Simulation summary

Task: estimate the isotropic Eliashberg theory in r²SCAN result for intermetallic Cu7Ag (Fm-3m).
Answer: superconducting critical temperature Tc (isotropic Migdal–Eliashberg, r2SCAN, with any spin–orbit coupling correction) 0.0 K